Simulation summary

Within r2SCAN, Mg2ZnCdSe4 (Cm) (+2% biaxial strain in the (010) plane) is found to have a first-shell Se bond distance (max.) of 2.682 Å and an out-of-plane strain normal to (010) of -1.642 %.
Within HSE06+D3, InSe (indium(II) selenide) (No. 12) (-1% biaxial strain in the (100) plane) is found to have a first-shell Se bond distance (max.) of 2.675 Å and an out-of-plane strain normal to (100) of 0.174 %.
Cu2CdGeSe3Te (Cm) (-0.5% uniaxial strain along [010]) was studied in r2SCAN, where its first-shell Se bond distance (max.) equals 2.678 Å and its mean transverse normal strain equals 0.165 %.
Within r2SCAN, ScInZnSe₃ (No. 63) (+2% biaxial strain in the (010) plane) is found to have a first-shell Se bond distance (max.) of 2.824 Å and an out-of-plane strain normal to (010) of -1.607 %.
Within r2SCAN, Ca₄Si₂Se₇S (No. 6) (+0.8% biaxial strain in the (100) plane) is found to have a first-shell Se bond distance (max.) of 2.287 Å and an out-of-plane strain normal to (100) of -0.542 %.